Rb2Pd3S4 (Fmmm), temperature: 600, bands: hse06, doping: 21 / r2SCAN's bands fitted to HSE06's (with spin-orbit coupling) / band gap Eg used in the calculation (HSE06 including spin–orbit interaction, overlap counted as negative) 2.20 eV